DFT results

NiCuAl2 in Fm-3m, Au substituting for Cu, 1 in 8; rVV10; D(E) averaged from about 0.4 eV below to about 0.4 eV above EF 0.246 states/eV per atom
Ga₂Ti₅N₃ in R-3m, under 2 GPa; GGA-PBEsol; volume 12 Å³ per atom
MnBi₂YO₆ in P1; r2SCAN+U and HSE06; highest longitudinal piezoelectric constant e 3.79 C/m2; maximum longitudinal piezoelectric strain constant 35.3 pC/N; largest shear component of the piezoelectric strain tensor 49.7 pC/N; hydrostatic piezoelectric strain coefficient (magnitude) 29.3 pC/N; maximum longitudinal piezoelectric voltage coefficient g33* 104 mV m/N; highest thickness coupling coefficient k_t² 27.5 %
Cu₄S₂Cl₅ in P-1; r²SCAN; elastic stiffness constant C45 5.3 GPa; elastic stiffness constant C46 3.0 GPa; elastic stiffness constant C56 3.4 GPa
ZnCdMg₆O₈ in P4/mmm, p-type carriers; r2SCAN+SOC; maximum power factor per unit relaxation time (PF/τ) for Seebeck magnitudes ≥ 100 μV/K at 900 K 21 ×10¹⁰ W/(m K² s)
CBBF (CsBe₂(BO₃)F₂) in R32, T/K = 300; r²SCAN; 50% thermal conductivity accumulation frequency at 100 nm grain size 265 cm^-1; 90% thermal conductivity accumulation frequency at 100 nm grain size 572 cm^-1
S in Pnnm, +3% biaxial strain in the (001) plane, other dimensions held; evGW0@r2SCAN; theoretical bandgap energy 4.1 eV [experimental value: unstrained S (orthorhombic, Fddd): band gap 2.6 eV]
sigma-AlNb₂, T/K = 300; r²SCAN (remark: metallic, and in good metals electrons carry most of the heat; the lattice part leaves out scattering by electrons, so may be too high); κL,a 16 W m-1 K-1; κL along b 16 W m-1 K-1; lattice part of the thermal conductivity along c 22 W m-1 K-1 [experimental value: thermal conductivity 11.8 W/(m K)]